Calculated properties

A15 Nb<sub>3</sub>Pb / r2SCAN / cell volume: 153.3 Å³ / number of atoms in the cell: 8
CdHg2In3Sb3S3 [Cm] / PET-OMAD-S+D3(BJ) (machine-learned potential) / volume of the conventional unit cell (Z = 2): 695.4 Å³ / volume per atom: 28.97 Å³
ordered Ba<sub>0.5</sub>Sr<sub>0.5</sub>C<sub>2</sub> [C2, monoclinic] / r2SCAN / unit-cell volume (12 atoms): 254.9 Å³
RbLiTlSb [R3m] / AM05 / unit cell volume (hexagonal axes): 410.5 Å³ / number of atoms in the cell: 12
Zr<sub>4</sub>C<sub>3</sub>N [R-3m, rhombohedral] / r2SCAN / cell volume V (hexagonal axes): 308.4 Å³ / number of atoms in the cell: 24
Ta<sub>2</sub>Pt<sub>2</sub>GeSi [Pmc2<sub>1</sub>, orthorhombic] / PBEsol / unit cell volume: 183.9 Å³ / number of formula units Z: 2
Rb<sub>2</sub>NbI<sub>6</sub> [Fm-3m, cubic] / r2SCAN / unit cell volume: 1521 Å³ / number of atoms in the cell: 36
chalcopyrite lithium gallium telluride / PET-OMAD-S (machine-learned potential) / unit-cell volume (16 atoms): 468.8 Å³ / volume per atom: 29.30 Å³
KWO<sub>3</sub> [Pm-3m, cubic] / PBEsol / unit-cell volume: 60.06 Å³ / number of atoms in the cell: 5
LiCu [Pm-3m] / PBEsol (remark: doubtful) / cell volume (2 atoms): 24.86 Å³ / volume per atom: 12.43 Å³
AgScMoO<sub>5</sub> [Cmce, orthorhombic] / r2SCAN+rVV10 / unit-cell volume (64 atoms): 1073 Å³
PdNiSTe [P3m1] / PBE / cell volume: 71.18 Å³ / number of atoms in the cell: 4 / volume per atom: 17.79 Å³